Calculated properties

Formula & Symmetry & Method & Remark & Result \\
\hline
Hg3PbSSe3 & #156 & vdW-DF & - & unit cell volume 271.4 Å³; number of atoms in the cell 8 \\
AgPtW & #129 & optB88-vdW & - & volume of the conventional unit cell 98.92 Å³; number of formula units Z 2 \\
SrZn2Te3 & P-3m1 & WC & - & unit cell volume (6 atoms) 160.8 Å³ \\
AgAlSiTeSe3 & P1 & DFT-r2SCAN & - & volume of the conventional unit cell 185.0 Å³; number of formula units Z 1 \\
AlGaAsSb & #160 & DFT-PBE & - & volume of the unit cell (hexagonal axes) 320.9 Å³; number of formula units Z 3; volume per atom 26.74 Å³ \\
MnLiF3 & #148 & DFT-PBE & not the ground state & unit cell volume (hexagonal axes) 347.7 Å³; number of atoms in the cell 30 \\
DyCuAl3 & I4mm & DFT-PBEsol & - & unit cell volume (10 atoms) 177.2 Å³; volume per atom 17.72 Å³ \\
ScSeI & #59 & r2SCAN+rVV10 & - & conventional cell volume (6 atoms) 184.8 Å³; volume per atom 30.80 Å³ \\
CoCrW & #74 & PET-OMat-S (machine-learned potential) & - & volume of the conventional unit cell 150.3 Å³; number of atoms in the cell 12 \\
SnCu4 & #166 & DFT (LDA) & - & cell volume (hexagonal axes, 15 atoms) 206.9 Å³; volume per atom 13.79 Å³ \\
Pb2Cu2Dy & #139 & PET-OMat-S (machine-learned potential) & - & cell volume V 225.5 Å³; number of formula units Z 2; volume per atom 22.55 Å³ \\
SnGa6Zn & #123 & DFT-r2SCAN & - & cell volume V 150.2 Å³; number of formula units Z 1 \\
Pt2OCl2 & #141 & MACE-MPA-0 (machine-learned potential) & - & unit cell volume 437.5 Å³; number of atoms in the cell 20 \\
Ni2Co2Ir & #12 & PET-OMat-S (machine-learned potential) & - & unit-cell volume (Z = 2) 116.9 Å³ \\
B3 LiCl & - & DFT-r2SCAN & - & cell volume 163.1 Å³; number of atoms in the cell 8; volume per atom 20.39 Å³ \\
Nb & Fm-3m & EAM (force field) & - & cell volume (4 atoms) 71.86 Å³; volume per atom 17.97 Å³ \\
Cd5STe4 & #44 & DFT-PBEsol & - & unit cell volume 641.9 Å³; number of formula units Z 2; volume per atom 32.10 Å³ \\
MnMgTe2 & #115 & DFT (LDA) & - & unit cell volume (4 atoms) 123.0 Å³ \\
Sc6C2O & C2/m & DFT-r2SCAN & - & unit cell volume 302.0 Å³; number of formula units Z 2 \\
AgInNa2H4O4 & #121 & MACE-MPA-0 (machine-learned potential) & doubtful: it relaxed to a cell whose proportions differ from the given one's by over 8% & cell volume 323.2 Å³; number of atoms in the cell 24 \\
Sc5Ge3 & #193 & r2SCAN+rVV10 & - & volume of the unit cell 319.0 Å³; number of formula units Z 2 \\
BeGeSb2 & #122 & DFT-PBEsol & - & conventional cell volume 398.8 Å³; number of formula units Z 4 \\
BiInS2 & #187 & DFT-r2SCAN & - & cell volume V 115.3 Å³; number of formula units Z 1 \\
Be3H4F2 & #5 & DFT-HSE06 & - & unit cell volume 163.4 Å³; number of formula units Z 2; volume per atom 9.080 Å³ \\